DFT results

triclinic C18H10F12I2N2 (No. 2) | r2SCAN+rVV10 | quadrupole coupling size (I) 2163 MHz | highest NQR line (I) 649 MHz
K2Cu2NpSe4 (C2/m) | r2SCAN+rVV10 | quadrupole coupling size (Cu) 7.60 MHz | highest NQR line (Cu) 4.26 MHz
orthorhombic intermetallic EuNiIn2 (No. 63) | r2SCAN | quadrupole coupling size (Ni) 9.55 MHz | highest NQR line (Ni) 5.06 MHz | field gradient Vzz (In) 9.00 ×10²¹ V/m² | field gradient's asymmetry (In) 0.29 | quadrupole coupling size (In) 168 MHz | highest NQR line (In) 27.8 MHz
orthorhombic La2GdMg3Ir2Pd (No. 38) | r2SCAN | quadrupole coupling size (Gd) 216 MHz | highest NQR line (Gd) 123 MHz | field gradient Vzz (Pd) 2.38 ×10²¹ V/m² | field gradient's asymmetry (Pd) 0.76 | quadrupole coupling size (Pd) 37.9 MHz | highest NQR line (Pd) 10.4 MHz
monoclinic CrGe2F6 (No. 15) | r2SCAN+U+rVV10 | quadrupole coupling size (Ge) 93.5 MHz | highest NQR line (Ge) 15.4 MHz
rhombohedral intermetallic La2Zn15Ga2 (No. 166) | r2SCAN | quadrupole coupling size (Ga) 25.9 MHz | highest NQR line (Ga) 13.0 MHz
trigonal intermetallic CaMgAg2Ga2 (No. 164) | r2SCAN | quadrupole coupling size (Mg) 2.60 MHz | highest NQR line (Mg) 0.781 MHz | field gradient Vzz (Ag) 5.50 ×10²¹ V/m² | field gradient's asymmetry (Ag) 0.00 | field gradient Vzz (Ga) 7.53 ×10²¹ V/m² | field gradient's asymmetry (Ga) 0.00
cubic rubidium manganese tin chloride (Rb4Mn3SnCl12) (No. 229) | r2SCAN+U+rVV10 | quadrupole coupling size (Mn) 21.9 MHz | highest NQR line (Mn) 6.57 MHz | field gradient Vzz (Sn) 0.00 ×10²¹ V/m²
orthorhombic scandium zirconium copper silicide (ScZr2Cu4Si4) (No. 71) | r2SCAN | quadrupole coupling size (Zr) 14.8 MHz | highest NQR line (Zr) 4.29 MHz | field gradient Vzz (Cu) -1.98 ×10²¹ V/m² | field gradient's asymmetry (Cu) 0.44 | quadrupole coupling size (Cu) 10.5 MHz | highest NQR line (Cu) 5.44 MHz
NaMg2RuH7 (P63/mmc) | r2SCAN | quadrupole coupling size (Mg) 2.23 MHz | highest NQR line (Mg) 0.669 MHz | field gradient Vzz (Ru) 0.96 ×10²¹ V/m² | field gradient's asymmetry (Ru) 0.00 | quadrupole coupling size (Ru) 10.7 MHz | highest NQR line (Ru) 3.21 MHz
monoclinic hafnium molybdenum sulfide (Hf4MoS) (No. 12) | r2SCAN | quadrupole coupling size (S) 4.78 MHz | highest NQR line (S) 2.48 MHz
cubic Pb4P6N12S (No. 217) | r2SCAN | quadrupole coupling size (N) 3.01 MHz | highest NQR line (N) 2.38 MHz | field gradient Vzz (S) 0.00 ×10²¹ V/m²
HfZr2NiPd3As4 (Pm) | r2SCAN | quadrupole coupling size (Ni) 15.1 MHz | highest NQR line (Ni) 7.70 MHz
hexagonal intermetallic Cu2HfSn (No. 194) | r2SCAN | quadrupole coupling size (Hf) 50.0 MHz | highest NQR line (Hf) 10.7 MHz | field gradient Vzz (Sn) -3.39 ×10²¹ V/m² | field gradient's asymmetry (Sn) 0.00
rhombohedral potassium barium zinc fluoride (K2BaZn3F12) (No. 166) | r2SCAN | quadrupole coupling size (Ba) 35.3 MHz | highest NQR line (Ba) 17.7 MHz | field gradient Vzz (Zn) 3.07 ×10²¹ V/m² | field gradient's asymmetry (Zn) 0.45 | quadrupole coupling size (Zn) 9.07 MHz | highest NQR line (Zn) 2.62 MHz
orthorhombic intermetallic HfTa3Ga2 (No. 42) | r2SCAN | quadrupole coupling size (Ga) 26.9 MHz | highest NQR line (Ga) 13.4 MHz
tetragonal C24H28LiN8PrS4 (No. 82) | r2SCAN+rVV10 | quadrupole coupling size (S) 32.0 MHz | highest NQR line (S) 16.5 MHz
V3ICl7 (P3m1) | r2SCAN+U+rVV10 | quadrupole coupling size (I) 110 MHz | highest NQR line (I) 32.1 MHz
vlodavetsite (Ca2Al(SO4)2ClF2·4H2O) | r2SCAN | quadrupole coupling size (Al) 4.00 MHz | highest NQR line (Al) 1.20 MHz | field gradient Vzz (H) 3.45 ×10²¹ V/m² | field gradient's asymmetry (H) 0.13 | quadrupole coupling size (H) 0.238 MHz | highest NQR line (H) 0.186 MHz
monoclinic Y2CrMnSi2C (No. 8) | r2SCAN | quadrupole coupling size (Mn) 34.7 MHz | highest NQR line (Mn) 10.1 MHz | field gradient Vzz (C) -2.11 ×10²¹ V/m² | field gradient's asymmetry (C) 0.45
orthorhombic SnBiAsS (No. 25) | r2SCAN+rVV10 | quadrupole coupling size (S) 2.56 MHz | highest NQR line (S) 1.41 MHz
BaCa2LaTe4 (P2/m) | r2SCAN+rVV10 | quadrupole coupling size (La) 6.33 MHz | highest NQR line (La) 1.35 MHz
CaZnF5 (C2/c) | r2SCAN | quadrupole coupling size (Zn) 15.7 MHz | highest NQR line (Zn) 4.41 MHz
pyrite-type MnS2 | r2SCAN | quadrupole coupling size (S) 40.5 MHz | highest NQR line (S) 20.3 MHz